Formula  Symmetry  Theory  Result  observed
Li₂RuTeO₆  Pnn2  r2SCAN  Curie temperature 49 K; mean field temperature 90 K; Curie Weiss temperature 90 K; magnon bandwidth 42 meV; spin wave stiffness 49 meV Å²; exchange stiffness 0.38 pJ/m  -
Sr₂MgRuO₆  Fm3̄m  r2SCAN  Curie temperature 184 K; mean field temperature 270 K; Curie Weiss temperature 270 K; magnon bandwidth 123 meV  -
RbV(SO₄)₂  R3̄  r2SCAN+U  Curie temperature 2.0 K; mean field temperature 4.2 K; Curie Weiss temperature 4.2 K; magnon bandwidth 1.6 meV  -
ZrFeSi  Pnma  r2SCAN  Curie temperature 627 K; mean field temperature 868 K; Curie Weiss temperature 868 K; magnon bandwidth 330 meV  -
CrCo3  I4/mmm  r2SCAN  Curie temperature 1230 K; mean field temperature 1490 K; magnon bandwidth 713 meV  -
AgNi₅Se₈  F4̄3m  r2SCAN  Curie temperature 257 K; mean field temperature 312 K; magnon bandwidth 367 meV  -
BaLa₂CuO₅  I4cm  r2SCAN+U  Curie temperature 3.3 K; mean field temperature 4.1 K; Curie Weiss temperature 4.1 K; magnon bandwidth 3.5 meV; spin wave stiffness 13 meV Å²; exchange stiffness 0.04 pJ/m  BaLa2CuO5 (422 phase, tetragonal, P4/mbm): Curie temperature 5.2 K
BaNi₃Cu₂  P6/mmm  r2SCAN  Curie temperature 56 K; mean field temperature 70 K; Curie Weiss temperature 70 K; magnon bandwidth 256 meV  -